DFT results

ordered Hf$_{0.25}$Ti$_{0.75}$N (space group Pm$\bar{3}$m, cubic), neutral titanium vacancy (V$_\text{Ti}$), titanium-rich environment by r²SCAN → formation energy of the unrelaxed defect 3.46 eV, change in net magnetisation 0.0 μB
CsHSi$_{2}$O$_{5}$ (space group Pnma, orthorhombic), free carriers (electrons) by r2SCAN with spin–orbit coupling → 900 K Seebeck coefficient when doped to 1e+18 carriers per cubic centimeter -549 μV K⁻¹, 900 K Seebeck coefficient when doped to 1e+19 carriers per cubic centimeter -352 μV K⁻¹, 900 K Seebeck coefficient when doped to 1e+20 carriers per cubic centimeter -168 μV K⁻¹
Na$_{2}$BeSiO$_{4}$ (space group P2$_{1}$/c, monoclinic), sodium vacancy (V$_\text{Na}$), 4e site at (0.26, 0.68, 0.14), most favorable growth conditions for the defect by r2SCAN with HSE06 band edges (remark: further charges may be stable) → E$_{f}$(q = 0, E$_{F}$ = E$_{VBM}$) 1.51 eV, E$_{f}$(q = -1, E$_{F}$ = E$_{VBM}$) 3.35 eV
Zr$_{5}$RuSb$_{3}$ (space group P6$_{3}$/mcm, hexagonal) by r²SCAN (remark: metallic, and in good metals electrons carry most of the heat) → Pugh's ductility index (B/G) 2.98, longitudinal elastic wave velocity (v$_{l}$) 4.63 km s⁻¹, sound velocity v$_{T}$ (shear mode) 2.23 km s⁻¹, average sound speed v$_{avg}$ 2.51 km s⁻¹, Θ$_{D}$ 269 K, κ$_{ph}$,min 0.66 W/m-K
K2PtI6 (space group P4/mnc) by r2SCAN+rVV10 → ΔE$_{hull}$ 0.0 meV/atom, cohesive energy of the solid 2.73 eV/atom, calculated density 5.16 g/cc, ΔE$_{f}$ with SOC -0.859 eV/atom; vs measured: K2PtI6 (Fm-3m): density = 5.18 g/cm³
Sc5NiGa2 (space group Pbam) by r²SCAN → ρλ along the worst axis 51.0 ×10⁻¹⁶ Ω m²
BaGe$_{2}$As$_{2}$ (space group P4$_{2}$mc, tetragonal), temperature: 300 by r²SCAN → lattice contribution to the thermal conductivity at 300 K, maximized over direction (Boltzmann equation, r2SCAN functional) 1.57 W/m-K, average lattice thermal conductivity κ$_{L}$ at 300 K without isotope scattering (Boltzmann transport equation, r2SCAN) 1.57 W/m-K, four-phonon contribution to the total scattering rate of heat-carrying phonons at 300 K (BTE, r2SCAN) 8.0 %, κ-weighted median phonon MFP (r2SCAN, BTE, 300 K) 50.7 nm, κ$_{lat}$ along the a axis at 300 K from the phonon Boltzmann equation in r2SCAN 1.57 W/m-K, r2SCAN lattice thermal conductivity κ$_{L}$ in the b direction at 300 K from the phonon Boltzmann equation 1.57 W/m-K
AlP$_{3}$O$_{9}$ (space group P$\bar{3}$c1, trigonal) by r²SCAN → effective mass of holes in the a–b plane 31 m₀, hole effective mass along the c axis 1.9 m₀
Ag$_{4}$CuTe$_{3}$Se$_{8}$ (space group C2/m, monoclinic) by r²SCAN → 5p-projected electron count per Te site in the occupied bands 3.5, centre of gravity of the occupied Te 5p states with respect to the Fermi energy -4.08 eV, 4p-projected electron count per Se site in the occupied bands 4.5, centre of gravity of the occupied Se 4p states with respect to the Fermi energy -3.43 eV
Fe2CuGe2 (space group Pmma) by r²SCAN → per cent change in a-axis length for a unit-cell volume change of 1 per cent 0.32, percentage b-axis strain at 1% volumetric strain 0.34, percent c-axis strain at 1% volumetric strain 0.34
D019 ZrNi3 (space group P63/mmc) by r²SCAN → calculated density 8.65 g/cc, energy relative to competing phases -32 meV/atom, cohesive energy of the solid 5.35 eV/atom, density of states at the Fermi level 0.33 per eV per atom; vs measured: density = 8.3 g/cm³
β-Ga$_{2}$O$_{3}$ (space group C2/m, monoclinic), sulfur substitutional on oxygen next to an oxygen vacancy (S$_\text{O}$–V$_\text{O}$) by HSE06 (remark: S_O–v_O(+6) may not be converged; the host may rearrange around S_O–v_O(+6); shallow levels aren't counted) → highest stable charge state 6 e